Calculated properties

Q: What does r2SCAN+rVV10 give for Cs₃Sb₂I₉ [P3̄m1]?
A: The hole mass (in the ab plane) is 1.5 m_e and the hole mass (along c) is 0.45 m_e.

Q: What does r2SCAN+U give for Yb₂Be₂NiSi₂O₁₀ [P2₁/c]?
A: The hole mass (at 13° from the normal to the ab plane) is 6.0 m_e, the hole mass (along b) is 9.7 m_e and the hole mass (at 13° from a) is 23 m_e.

Q: What does DFT-r2SCAN give for RaZnH₄ [Pnma]?
A: The hole mass (along b) is 1.2 m_e, the hole mass (along c) is 2.0 m_e and the hole mass (along a) is 2.7 m_e.

Task: estimate the r2SCAN+rVV10 result for Cs4GeCl6 [R-3c].
Answer: hole mass (in the ab plane) 6.7 m_e and hole mass (along c) 20 m_e

Task: estimate the r2SCAN+U result for Co₃V(PO₄)₄ [Pm].
Answer: hole mass (at 3° from the normal to the ab plane) 5.1 m_e and hole mass (at 3° from a) 50 m_e

Q: What does DFT-r2SCAN give for Rb3KRu2O8 [P-3m1]?
A: The hole mass (in the ab plane) is 19 m_e and the hole mass (along c) is 44 m_e.

Task: estimate the DFT-r2SCAN result for Mg₂InTaO₆ [R3].
Answer: hole mass (in the ab plane) 2.3 m_e and hole mass (along c) 3.8 m_e

Task: estimate the r2SCAN+U result for CrIrF6 [R-3].
Answer: hole mass (in the ab plane) 7.8 m_e and hole mass (along c) 8.0 m_e

Q: What does r2SCAN+rVV10 give for C6H16N2O7P2Zn [P-1]?
A: The hole mass (at 13° from [1−10]) is 2.6 m_e, the hole mass (at 15° from c) is 5.7 m_e and the hole mass (at 14° from [11−1]) is 8.7 m_e.

Task: estimate the DFT-r2SCAN result for CsSiB₃O₇ [Pna2₁].
Answer: hole mass (along b) 5.2 m_e, hole mass (along c) 5.4 m_e and hole mass (along a) 9.5 m_e

Q: What does DFT-r2SCAN give for NaLiPd₂F₆ [R3]?
A: The hole mass (in the ab plane) is 22 m_e and the hole mass (along c) is 8.9 m_e.

Task: estimate the DFT-r2SCAN result for KLaO₂ [P6₃/mmc].
Answer: hole mass (in the ab plane) 2.2 m_e and hole mass (along c) 6.9 m_e